Simulation summary

compound & symmetry & functional & remark & energy of mixing from Mg2Si and Mg2Ge in the Fm-3m structure [meV/atom] \\
\hline
ordered Mg$_{2}$Si$_{0.5}$Ge$_{0.5}$ & P4/mmm & GGA-PBE & doubtful: it includes the strain energy of another functional's geometry & 0.27 \\